- Ti4Nb2In3C3 (space group C2/c): r²SCAN energy of formation -0.7 eV per atom
- CsMoO2(PO4) (space group Fddd): HSE theoretical band gap 4.3 eV